Simulation summary

Task: estimate the r²SCAN result for tetragonal AgMg2InTe4 (I-42m).
Answer: net magnetic moment 0.00 μB/formula unit

Task: estimate the r2SCAN+rVV10 result for hexagonal Ba2P (P63/mmc).
Answer: net magnetic moment 0.00 μB/formula unit

Task: estimate the GGA-PBEsol result for SrCoZn6 (P4/mmm) (remark: another spin order may be lower).
Answer: net magnetic moment 0.73 μB/formula unit

Task: estimate the GGA-PBE result for rhombohedral Ni3PbSn (R-3m).
Answer: net magnetic moment 0.00 μB/formula unit

Task: estimate the HSE result for monoclinic Li2MnSiO4 (Pc).
Answer: net magnetic moment 0.00 μB/formula unit

Task: estimate the rev-vdW-DF2 result for trigonal Po2Te (P-3m1).
Answer: net magnetic moment 0.00 μB/formula unit

Task: estimate the GGA-PBE result for RbSb (P212121).
Answer: net magnetic moment 0.00 μB/formula unit

Q: What does r²SCAN give for Ac4FeAl3O12 (Im-3m)?
A: The net magnetic moment is 0.00 μB/formula unit.

Task: estimate the mBEEF result for tetragonal FePd5Sb (P4/mmm).
Answer: net magnetic moment 0.00 μB/formula unit

Q: What does GGA-PBEsol give for monoclinic Na3MnCAsO7 (P21/m) (remark: another spin order may be lower)?
A: The net magnetic moment is 5.00 μB/formula unit.

Task: estimate the r2SCAN+rVV10 result for Pb2ThKrO4 (P4/mmm).
Answer: net magnetic moment 0.00 μB/formula unit

Task: estimate the r2SCAN+rVV10 result for monoclinic Ga2SO2(SO4)2F2 (Cm).
Answer: net magnetic moment 0.00 μB/formula unit

Task: estimate the GGA-PBE result for orthorhombic Eu2Rh2Ge (Immm).
Answer: net magnetic moment 13.56 μB/formula unit

Q: What does HSE06+D3 give for tetragonal Ag2HgSiSe4 (I-4)?
A: The net magnetic moment is 0.00 μB/formula unit.

Q: What does r²SCAN give for trigonal Fe3Cu2 (P-3m1) (remark: another spin order may be lower)?
A: The net magnetic moment is 8.58 μB/formula unit.

Task: estimate the r²SCAN result for cubic HfFeIrGa (F-43m).
Answer: net magnetic moment 0.00 μB/formula unit

Q: What does DFT-LDA give for rhombohedral AgCrS2 (R3m) (remark: other calculations of this phase find no net moment)?
A: The net magnetic moment is 3.0 μB/formula unit.

Task: estimate the GGA-PBE result for trigonal Mn3Fe (P-3m1).
Answer: net magnetic moment 0.00 μB/formula unit

Task: estimate the r²SCAN result for orthorhombic LaCoRhPt3 (Imma) (remark: not the ground state; doubtful: two programs disagree under PBEsol).
Answer: net magnetic moment 2.77 μB/formula unit

Task: estimate the r²SCAN result for tetragonal ThOTe (P4/nmm).
Answer: net magnetic moment 0.00 μB/formula unit

Q: What does r2SCAN+rVV10 give for In3Se2Cl5 (R3)?
A: The net magnetic moment is 0.00 μB/formula unit.

Q: What does r2SCAN+rVV10 give for tetragonal Nb3CoMo4 (P4/mmm) (remark: another spin order may be lower)?
A: The net magnetic moment is 2.03 μB/formula unit.

Q: What does r2SCAN+U give for monoclinic Mg4FeO5 (Cm) (remark: the magnetic order is undecided)?
A: The net magnetic moment is 4.0 μB/formula unit.

Task: estimate the optB88-vdW result for hexagonal Co8SiGe3 (P-6m2).
Answer: net magnetic moment 0.02 μB/formula unit

Task: estimate the r2SCAN+rVV10 result for orthorhombic Nb8Ru (Fmmm).
Answer: net magnetic moment 0.00 μB/formula unit

Task: estimate the r²SCAN result for tetragonal NaZrPd6 (I4/mmm).
Answer: net magnetic moment 0.00 μB/formula unit

Q: What does r²SCAN give for Ga2GeO4 (Ama2)?
A: The net magnetic moment is 0.00 μB/formula unit.

Q: What does HSE12s give for orthorhombic Ni3Fe3Cu2 (Cmmm) (remark: doubtful: the cell isn't fully relaxed; another spin order may be lower)?
A: The net magnetic moment is 13.00 μB/formula unit.

Q: What does GGA-PBEsol give for cubic BaVO3 (Pm-3m)?
A: The net magnetic moment is 0.30 μB/formula unit.

Q: What does rev-vdW-DF2 give for Ti2AlC MAX phase?
A: The net magnetic moment is 0.00 μB/formula unit.

Task: estimate the r²SCAN result for Zr3InH2 (Ama2).
Answer: net magnetic moment 1.46 μB/formula unit

Task: estimate the GGA-PBEsol result for tetragonal Fe2Co3Ni3 (P4mm) (remark: another spin order may be lower).
Answer: net magnetic moment 11.94 μB/formula unit